Computed values

Q: What does r²SCAN give for Ga1 Lu2 Ni2 in No. 71?
A: The net magnetic moment is 0.00 μB/formula unit.

Task: estimate the r²SCAN result for Ni1 V1 Zr1 in No. 38.
Answer: net magnetic moment 0.23 μB per formula unit

Q: What does vdW-DF-cx give for Bi2 Br2 Mo1 W1 in No. 187 (remark: another spin order may be lower)?
A: The net magnetic moment is 0.59 μB per formula unit.

Task: estimate the r²SCAN result for PdTa2S6 in C2/m.
Answer: magnetic moment 0.00 μB per formula unit